CaAg2TeS4 in Imma; r2SCAN; interband ε2 (0.5 eV) 5.3; interband ε2 (0.75 eV) 6.6; interband ε2 (1 eV) 9.1; interband ε2 (1.25 eV) 15; interband ε2 (1.5 eV) 16; interband ε2 (2 eV) 14
ScMg₃Pd₃ in R3m; r2SCAN; interband ε2 (0.5 eV) 102; interband ε2 (0.75 eV) 57; interband ε2 (1 eV) 51; interband ε2 (1.25 eV) 32; interband ε2 (1.5 eV) 25; interband ε2 (2 eV) 12
MoPt₂Cu in P4/mmm; r2SCAN; interband ε2 (3 eV) 23; interband ε2 (5 eV) 7.8
Sr₂Ag₃InSn₄ in P4̄m2; r2SCAN; interband ε2 (0.5 eV) 31; interband ε2 (0.75 eV) 23; interband ε2 (1 eV) 16; interband ε2 (1.25 eV) 16; interband ε2 (1.5 eV) 17; interband ε2 (2 eV) 19
Hf₃Ru₃GeAs₂ in P6̄2m; r2SCAN; interband ε2 (3 eV) 21; interband ε2 (5 eV) 10
Y4Rh2IrCu in P4/mmm; r2SCAN; interband ε2 (0.5 eV) 88; interband ε2 (0.75 eV) 48; interband ε2 (1 eV) 26; interband ε2 (1.25 eV) 18; interband ε2 (1.5 eV) 14; interband ε2 (2 eV) 8.6
La₂NiRhGe₄ in Amm2; r2SCAN; interband ε2 (0.5 eV) 48; interband ε2 (0.75 eV) 33; interband ε2 (1 eV) 24; interband ε2 (1.25 eV) 17; interband ε2 (1.5 eV) 18; interband ε2 (2 eV) 14
Mn2NbAl in Fm-3m; r2SCAN; interband ε2 (0.5 eV) 23; interband ε2 (0.75 eV) 31; interband ε2 (1 eV) 29; interband ε2 (1.25 eV) 30; interband ε2 (1.5 eV) 30; interband ε2 (2 eV) 17
SrAg₂Sn₂ in I4/mmm; r2SCAN; interband ε2 (0.5 eV) 21; interband ε2 (0.75 eV) 16; interband ε2 (1 eV) 10; interband ε2 (1.25 eV) 8.9; interband ε2 (1.5 eV) 7.6; interband ε2 (2 eV) 10
BaPd₂SnSe₄ in I4̄2m; r2SCAN+rVV10; interband ε2 (0.5 eV) 30; interband ε2 (0.75 eV) 18; interband ε2 (1 eV) 11; interband ε2 (1.25 eV) 11; interband ε2 (1.5 eV) 11; interband ε2 (2 eV) 7.0
SmCo₂B₂ in I4/mmm; r2SCAN; interband ε2 (3 eV) 8.7; interband ε2 (5 eV) 7.8
Li5ScPd6 in Cmmm; r2SCAN; interband ε2 (0.5 eV) 27; interband ε2 (0.75 eV) 29; interband ε2 (1 eV) 24; interband ε2 (1.25 eV) 21; interband ε2 (1.5 eV) 20; interband ε2 (2 eV) 19
Sc₈C₃N in R3̄m; r2SCAN; interband ε2 (3 eV) 5.9; interband ε2 (5 eV) 7.5
Mg₈NiAg₂ in C2/m; r2SCAN; interband ε2 (3 eV) 6.7; interband ε2 (5 eV) 1.6
Zr4GaPN2 in P-6m2; r2SCAN; interband ε2 (3 eV) 15; interband ε2 (5 eV) 7.1
NbFe₄Al in F4̄3m; r2SCAN; interband ε2 (3 eV) 17; interband ε2 (5 eV) 9.4